Computed values

Q: What does DFT-r2SCAN give for Hf₃Zr₃FeGa₂ [P-62m]?
A: The convex hull distance ΔE_hull is 79 meV per atom, the energy of cohesion is 5.47 eV/atom, the total DOS at the Fermi energy is 0.93 per eV per atom, the Sommerfeld parameter γ from the bare DOS at EF is 19.62 mJ/(mol K²), the ρ is 9.51 g/cm3 and the formation energy with SOC is -0.310 eV/atom.

Q: What does DFT-r2SCAN give for CuIrO₄ [Cmmm]?
A: The convex hull distance ΔE_hull is 21 meV per atom, the energy of cohesion is 4.47 eV/atom, the total DOS at the Fermi energy is 0.40 per eV per atom, the Sommerfeld parameter γ from the bare DOS at EF is 5.70 mJ/(mol K²), the ρ is 8.66 g/cm3 and the formation energy with SOC is -0.759 eV/atom.

Q: What does DFT-r2SCAN give for MoNi₁₂Ga₃ [P4/mmm]?
A: The convex hull distance ΔE_hull is 0.0 meV per atom, the energy of cohesion is 4.60 eV/atom, the total DOS at the Fermi energy is 0.44 per eV per atom, the Sommerfeld parameter γ from the bare DOS at EF is 16.5 mJ/(mol K²) and the ρ is 9.37 g/cm3.

Task: estimate the DFT-r2SCAN result for Zr₆P₂N [C2/m].
Answer: convex hull distance ΔE_hull 27 meV per atom, energy of cohesion 6.33 eV/atom, total DOS at the Fermi energy 0.54 per eV per atom, Sommerfeld parameter γ from the bare DOS at EF 11.43 mJ/(mol K²) and ρ 6.43 g/cm3

Task: estimate the DFT-r2SCAN result for Pd₈BiP₂ [C2/m].
Answer: convex hull distance ΔE_hull 18 meV per atom, energy of cohesion 4.23 eV/atom, total DOS at the Fermi energy 0.38 per eV per atom, Sommerfeld parameter γ from the bare DOS at EF 9.9 mJ/(mol K²), ρ 10.72 g/cm3 and formation energy with SOC -0.408 eV/atom

Task: estimate the DFT-r2SCAN result for YScRuAg [P4mm].
Answer: convex hull distance ΔE_hull 17 meV per atom, energy of cohesion 4.78 eV/atom, total DOS at the Fermi energy 0.53 per eV per atom, Sommerfeld parameter γ from the bare DOS at EF 4.96 mJ/(mol K²) and ρ 7.15 g/cm3

Q: What does DFT-r2SCAN give for Na₃Mn₂ThSe₆ [C2/m]?
A: The convex hull distance ΔE_hull is 39 meV per atom, the energy of cohesion is 3.91 eV/atom, the total DOS at the Fermi energy is 0.32 per eV per atom, the Sommerfeld parameter γ from the bare DOS at EF is 9.1 mJ/(mol K²), the ρ is 5.11 g/cm3 and the formation energy with SOC is -1.346 eV/atom.

Task: estimate the DFT-r2SCAN result for Sc4AuCBi [Cmcm].
Answer: convex hull distance ΔE_hull 45 meV per atom, energy of cohesion 4.97 eV/atom, total DOS at the Fermi energy 0.49 per eV per atom, Sommerfeld parameter γ from the bare DOS at EF 8.05 mJ/(mol K²), ρ 6.91 g/cm3 and formation energy with SOC -0.766 eV/atom

Task: estimate the DFT-r2SCAN result for Mn₂Pd₃Pt₄ [C2/m].
Answer: convex hull distance ΔE_hull 25 meV per atom, energy of cohesion 5.00 eV/atom, total DOS at the Fermi energy 0.72 per eV per atom, Sommerfeld parameter γ from the bare DOS at EF 15.39 mJ/(mol K²), ρ 14.92 g/cm3 and formation energy with SOC -0.382 eV/atom

Q: What does DFT-r2SCAN give for Y₂HfRh₃ [P-3m1]?
A: The convex hull distance ΔE_hull is 39 meV per atom, the energy of cohesion is 6.01 eV/atom, the total DOS at the Fermi energy is 0.59 per eV per atom, the Sommerfeld parameter γ from the bare DOS at EF is 8.28 mJ/(mol K²), the ρ is 9.69 g/cm3 and the formation energy with SOC is -0.859 eV/atom.

Task: estimate the DFT-r2SCAN result for Hf₄N [Pm-3m].
Answer: convex hull distance ΔE_hull 82 meV per atom, energy of cohesion 6.81 eV/atom, total DOS at the Fermi energy 0.86 per eV per atom, Sommerfeld parameter γ from the bare DOS at EF 10.10 mJ/(mol K²), ρ 13.32 g/cm3 and formation energy with SOC -0.764 eV/atom

Q: What does DFT-r2SCAN give for ZrVFe [Amm2]?
A: The convex hull distance ΔE_hull is 11 meV per atom, the energy of cohesion is 5.10 eV/atom, the total DOS at the Fermi energy is 0.76 per eV per atom, the Sommerfeld parameter γ from the bare DOS at EF is 5.40 mJ/(mol K²) and the ρ is 6.97 g/cm3.

Task: estimate the DFT-r2SCAN result for Nb₃Mn₄B₇ [Cmcm].
Answer: convex hull distance ΔE_hull 72 meV per atom, energy of cohesion 5.96 eV/atom, total DOS at the Fermi energy 0.37 per eV per atom, Sommerfeld parameter γ from the bare DOS at EF 12.3 mJ/(mol K²) and ρ 7.08 g/cm3

Q: What does DFT-r2SCAN give for Mn₂GaN [C2/m]?
A: The convex hull distance ΔE_hull is 37 meV per atom, the energy of cohesion is 3.94 eV/atom, the total DOS at the Fermi energy is 0.42 per eV per atom, the Sommerfeld parameter γ from the bare DOS at EF is 3.96 mJ/(mol K²) and the ρ is 6.71 g/cm3.

Q: What does DFT-r2SCAN give for L12 NbCo3 [Pm-3m]?
A: The convex hull distance ΔE_hull is 61 meV per atom, the energy of cohesion is 5.16 eV/atom, the total DOS at the Fermi energy is 0.67 per eV per atom, the Sommerfeld parameter γ from the bare DOS at EF is 6.32 mJ/(mol K²) and the ρ is 9.43 g/cm3.

Task: estimate the DFT-r2SCAN result for TiNiRuIr [Pmmm].
Answer: convex hull distance ΔE_hull 56 meV per atom, energy of cohesion 6.20 eV/atom, total DOS at the Fermi energy 0.79 per eV per atom, Sommerfeld parameter γ from the bare DOS at EF 7.48 mJ/(mol K²), ρ 12.53 g/cm3 and formation energy with SOC -0.511 eV/atom

Q: What does DFT-r2SCAN give for WPdPt14 [P4/mmm]?
A: The convex hull distance ΔE_hull is 20 meV per atom, the energy of cohesion is 5.83 eV/atom, the total DOS at the Fermi energy is 1.25 per eV per atom, the Sommerfeld parameter γ from the bare DOS at EF is 47.0 mJ/(mol K²), the ρ is 20.56 g/cm3 and the formation energy with SOC is -0.097 eV/atom.

Task: estimate the r²SCAN+rVV10 result for PaSe₂S [P2₁/m].
Answer: convex hull distance ΔE_hull 0.0 meV per atom, energy of cohesion 5.27 eV/atom, total DOS at the Fermi energy 0.56 per eV per atom, Sommerfeld parameter γ from the bare DOS at EF 5.32 mJ/(mol K²), ρ 7.17 g/cm3 and formation energy with SOC -1.456 eV/atom

Q: What does DFT-r2SCAN give for MgZrFe₄ [F-43m]?
A: The convex hull distance ΔE_hull is 71 meV per atom, the energy of cohesion is 4.38 eV/atom, the total DOS at the Fermi energy is 1.10 per eV per atom, the Sommerfeld parameter γ from the bare DOS at EF is 15.60 mJ/(mol K²) and the ρ is 6.49 g/cm3.

Q: What does DFT-r2SCAN give for NiCu4Au [C2/m]?
A: The convex hull distance ΔE_hull is 40 meV per atom, the energy of cohesion is 3.93 eV/atom, the total DOS at the Fermi energy is 0.39 per eV per atom, the Sommerfeld parameter γ from the bare DOS at EF is 5.52 mJ/(mol K²), the ρ is 11.45 g/cm3 and the formation energy with SOC is 0.002 eV/atom.

In experiments on UMn2 (Fd-3m), the density is 12.57 g/cm³ (C15).
Q: What does DFT-r2SCAN give for UMn₂ [Fd-3m]?
A: The convex hull distance ΔE_hull is 121 meV per atom, the energy of cohesion is 3.93 eV/atom, the total DOS at the Fermi energy is 1.01 per eV per atom, the Sommerfeld parameter γ from the bare DOS at EF is 7.17 mJ/(mol K²), the ρ is 11.81 g/cm3 and the formation energy with SOC is 0.018 eV/atom.

Task: estimate the DFT-r2SCAN result for Fe₄ZnN [C2/c].
Answer: convex hull distance ΔE_hull 80 meV per atom, energy of cohesion 4.15 eV/atom, total DOS at the Fermi energy 0.55 per eV per atom, Sommerfeld parameter γ from the bare DOS at EF 7.80 mJ/(mol K²) and ρ 7.51 g/cm3

Task: estimate the DFT-r2SCAN result for TaPt9Al2 [P4/mmm].
Answer: convex hull distance ΔE_hull 0.0 meV per atom, energy of cohesion 6.28 eV/atom, total DOS at the Fermi energy 0.39 per eV per atom, Sommerfeld parameter γ from the bare DOS at EF 11.0 mJ/(mol K²), ρ 18.3 g/cm3 and formation energy with SOC -0.737 eV/atom

In experiments on Cu2MnAl (Fm-3m), the density is 6.6 g/cm³ (β, ordered Heusler, calculated from X-ray structure).
Task: estimate the DFT-r2SCAN result for L21 Cu₂MnAl.
Answer: convex hull distance ΔE_hull 0.0 meV per atom, energy of cohesion 3.88 eV/atom, total DOS at the Fermi energy 0.30 per eV per atom, Sommerfeld parameter γ from the bare DOS at EF 2.88 mJ/(mol K²) and ρ 6.74 g/cm3

Q: What does DFT-r2SCAN give for ScHf2Al2 [P4/mbm]?
A: The convex hull distance ΔE_hull is 85 meV per atom, the energy of cohesion is 5.13 eV/atom, the total DOS at the Fermi energy is 0.88 per eV per atom, the Sommerfeld parameter γ from the bare DOS at EF is 10.35 mJ/(mol K²), the ρ is 7.53 g/cm3 and the formation energy with SOC is -0.343 eV/atom.

Task: estimate the DFT-r2SCAN result for Sc3Ir2In4 [P-6].
Answer: convex hull distance ΔE_hull 0.0 meV per atom, energy of cohesion 4.69 eV/atom, total DOS at the Fermi energy 0.41 per eV per atom, Sommerfeld parameter γ from the bare DOS at EF 8.64 mJ/(mol K²), ρ 9.00 g/cm3 and formation energy with SOC -0.699 eV/atom

Q: What does DFT-r2SCAN give for FeAl₁₂ [Im-3]?
A: The convex hull distance ΔE_hull is 24 meV per atom, the energy of cohesion is 3.72 eV/atom, the total DOS at the Fermi energy is 0.21 per eV per atom, the Sommerfeld parameter γ from the bare DOS at EF is 6.5 mJ/(mol K²) and the ρ is 3.08 g/cm3.

Task: estimate the DFT-r2SCAN result for SrLaZn₁₀ [Pmmm].
Answer: convex hull distance ΔE_hull 10 meV per atom, energy of cohesion 2.00 eV/atom, total DOS at the Fermi energy 0.34 per eV per atom, Sommerfeld parameter γ from the bare DOS at EF 9.6 mJ/(mol K²) and ρ 6.76 g/cm3

Task: estimate the DFT-r2SCAN result for TlCuOsO5 [C2/c].
Answer: convex hull distance ΔE_hull 52 meV per atom, energy of cohesion 4.47 eV/atom, total DOS at the Fermi energy 0.10 per eV per atom, Sommerfeld parameter γ from the bare DOS at EF 1.92 mJ/(mol K²), ρ 8.28 g/cm3 and formation energy with SOC -0.912 eV/atom

Q: What does DFT-r2SCAN give for Ca₆Ag₅Sb [Immm]?
A: The convex hull distance ΔE_hull is 52 meV per atom, the energy of cohesion is 2.90 eV/atom, the total DOS at the Fermi energy is 0.44 per eV per atom, the Sommerfeld parameter γ from the bare DOS at EF is 12.6 mJ/(mol K²), the ρ is 4.87 g/cm3 and the formation energy with SOC is -0.447 eV/atom.

Q: What does DFT-r2SCAN give for Zn₂Ga [I4/mmm]?
A: The convex hull distance ΔE_hull is 59 meV per atom, the energy of cohesion is 1.87 eV/atom, the total DOS at the Fermi energy is 0.22 per eV per atom, the Sommerfeld parameter γ from the bare DOS at EF is 1.59 mJ/(mol K²) and the ρ is 6.95 g/cm3.

Q: What does DFT-r2SCAN give for SrPt2P2 [P4/nmm]?
A: The convex hull distance ΔE_hull is 139 meV per atom, the energy of cohesion is 4.90 eV/atom, the total DOS at the Fermi energy is 0.66 per eV per atom, the Sommerfeld parameter γ from the bare DOS at EF is 7.75 mJ/(mol K²), the ρ is 9.93 g/cm3 and the formation energy with SOC is -0.900 eV/atom.